We ran DFT (PBEsol) on monoclinic AlGa4Sb2As3 in Cm, No. 8 and found that its cell volume V is 498.8 Å³ and its number of formula units Z is 2.

We ran DFT (PBEsol) on orthorhombic cesium mercury gallium selenide CsHg2GaSe4 in I222, No. 23 and found that its unit cell volume (16 atoms) is 501.6 Å³.

We ran DFT (r2SCAN) on AlBNSb in Cm and found that its cell volume V is 252.8 Å³, its number of atoms in the cell is 16 and its volume per atom is 15.80 Å³.

When rhombohedral tungsten tantalum vanadium carbide WTa2VC3 in R3m, No. 160 is calculated with DFT (r2SCAN), the cell volume (hexagonal axes) is 239.1 Å³, the number of atoms in the cell is 21 and the volume per atom is 11.39 Å³.

We ran DFT (PBEsol) on orthorhombic zirconium tin germanide Zr4SnGe in Imma, No. 74 and found that its volume of the conventional unit cell (24 atoms) is 502.0 Å³.

We ran DFT (r2SCAN) on AcNi2 in I41/amd and found that its volume of the unit cell is 245.5 Å³ and its number of atoms in the cell is 12.

When cubic molybdenum antimonide Mo3Sb in Pm-3n, No. 223 is calculated with SG4, the cell volume V is 129.6 Å³ and the number of formula units Z is 2.

We ran r²SCAN+rVV10 on rhombohedral sodium strontium oxide Na2Sr7O8 in R-3m, No. 166 and found that its volume of the unit cell (hexagonal axes, Z = 3) is 837.4 Å³.

When trigonal magnesium cadmium telluride MgCdTe2 in P3m1, No. 156 is calculated with vdW-DF-C09, the unit cell volume (4 atoms) is 137.0 Å³.

When NiAs-type AlAs is calculated with BLYP, the cell volume (Z = 2) is 79.87 Å³.

We ran r²SCAN+rVV10 on Ir2VTe2 in Pbam and found that its unit cell volume is 401.4 Å³, its number of formula units Z is 4 and its volume per atom is 20.07 Å³.

When rhombohedral beryllium mercury zinc sulfide Be3HgZn3S7 in R3m, No. 160 is calculated with hybrid DFT (HSE06), the unit cell volume (hexagonal axes, Z = 3) is 763.4 Å³.

When triclinic hafnium niobium vanadium sulfide Hf2Nb5VS12 in P1, No. 1 is calculated with MACE-MPA-0 (machine-learned potential), the volume of the conventional unit cell is 421.6 Å³ and the number of atoms in the cell is 20.

We ran BEEF-vdW on hexagonal Hf3PdNiCuAl3 in P-6, No. 174 and found that its unit cell volume (9 atoms) is 149.7 Å³ and its volume per atom is 16.63 Å³.

We ran DFT (r2SCAN) on Yb2PdPt5 in I4/mmm and found that its unit-cell volume is 270.0 Å³ and its number of formula units Z is 2.

When rhombohedral dysprosium bismuth oxide DyBi3O6 in R-3, No. 148 is calculated with DFT (r2SCAN), the cell volume (hexagonal axes) is 1036 Å³ and the number of formula units Z is 6.